Simulation summary

Crystal & Symmetry & Functional & Result \\
\hline
MoMn2Co & Fm-3m & r2SCAN + SOC & orbital contribution to the Mo magnetic moment with spins oriented along the a axis -0.007 μB; orbital contribution to the Mn magnetic moment with spins oriented along the a axis 0.009 μB; orbital contribution to the Co magnetic moment with spins oriented along the a axis 0.050 μB \\
CrICl2 & C2/m & r2SCAN + SOC & m_orb(Cr) for M ∥ b 0.006 μB \\
Ti2VAl & Cmcm & r2SCAN + SOC & orbital moment per Ti atom (M ∥ c) -0.002 μB; orbital moment per V atom (M ∥ c) -0.022 μB; m_orb(Ti) for M ∥ b -0.002 μB; m_orb(V) for M ∥ b -0.022 μB \\
MnTaVO6 & P-31c & r2SCAN + SOC & orbital moment per Mn atom (M ∥ c) -0.004 μB \\
SrCoO2Br & Cmcm & r2SCAN + SOC & orbital contribution to the Co magnetic moment with spins oriented along the a axis 0.094 μB; orbital moment per Co atom (M ∥ c) 0.095 μB \\
Y2CoRh & P4/mmm & r2SCAN + SOC & orbital moment per Co atom (M ∥ c) 0.054 μB; orbital contribution to the Co magnetic moment with spins oriented along the a axis 0.052 μB \\
LiGaV4O8 & I-4 & r2SCAN + SOC & orbital moment per V atom (M ∥ c) -0.034 μB \\
TiFeNiPt & Pmmm & r2SCAN + SOC & m_orb(Pt) for M ∥ b 0.034 μB \\
Cr5Fe & Cmmm & r2SCAN + SOC & m_orb(Fe) for M ∥ b 0.035 μB; orbital contribution to the Fe magnetic moment with spins oriented along the a axis 0.032 μB \\
CaPbVCl6 & P-31c & r2SCAN + SOC & orbital moment per V atom (M ∥ c) -0.034 μB; V orbital magnetic moment (spin quantization axis along [1 −1 0]) -0.033 μB \\
FeCoSi & P-62m & r2SCAN + SOC & orbital moment per Co atom (M ∥ c) 0.031 μB; orbital contribution to the Co magnetic moment with spins oriented along the a axis 0.029 μB \\
CaAg2AlF8 & P2/m & r2SCAN + SOC & m_orb(Ag) for M ∥ b 0.040 μB; Ag orbital moment for magnetization along [0.60 0 1] 0.047 μB \\
FrFe2S3 & Cmcm & r2SCAN + SOC & Fe orbital moment for magnetization along [1 0.54 0] 0.033 μB; Fe orbital moment for magnetization along [−0.79 1 0] 0.033 μB \\
Ba2MgRhO6 & Fm-3m & r2SCAN + SOC & orbital moment per O atom (M ∥ c) 0.005 μB \\
Co2NiPt & Pmma & r2SCAN + SOC & m_orb(Ni) for M ∥ b 0.037 μB \\
Cu2MnTi3S8 & R-3m & r2SCAN + SOC & orbital moment per Cu atom (M ∥ c) 0.003 μB; orbital moment per Ti atom (M ∥ c) -0.002 μB; orbital contribution to the Cu magnetic moment with spins oriented along the a axis 0.005 μB; orbital contribution to the Ti magnetic moment with spins oriented along the a axis -0.004 μB \\